Task: estimate the HSE06 result for Ni3PdPt2 in P3m1 (remark: another spin order may be lower).
Answer: total magnetic moment 4.02 μB per formula unit

Task: estimate the r2SCAN result for Au11Mn3 in C2/m.
Answer: total magnetic moment 0.00 μB per formula unit

Q: What does r2SCAN give for PaCa2N3 in Cmcm?
A: The total magnetic moment is 0.00 μB per formula unit.

Q: What does r2SCAN give for VCrH3 in P4/nmm?
A: The total magnetic moment is 0.00 μB per formula unit.

Q: What does PBEsol give for CuSbF6 in Fm-3m?
A: The total magnetic moment is 0.12 μB per formula unit.

Q: What does PBE give for CoMn4B2P in I4/mcm?
A: The total magnetic moment is 9.22 μB per formula unit.

Task: estimate the r2SCAN+rVV10 result for Sc2InCl5F2 in P2/m.
Answer: total magnetic moment 0.00 μB per formula unit

Task: estimate the r2SCAN+SOC result for Mg2CoZn2Cd in C2/m (remark: another spin order may be lower).
Answer: total magnetic moment 1.32 μB per formula unit

Q: What does r2SCAN give for Sn3Co2Y3 in Cmcm?
A: The total magnetic moment is 0.00 μB per formula unit.

Q: What does r2SCAN+rVV10 give for Sr4Mg2WTeO12 in R-3?
A: The total magnetic moment is 0.00 μB per formula unit.

Task: estimate the r2SCAN result for SrSb2 in C2/m.
Answer: total magnetic moment 0.00 μB per formula unit

Task: estimate the PW91 result for Sn2Al2FeMn in P-4m2 (remark: another spin order may be lower).
Answer: total magnetic moment 2.23 μB per formula unit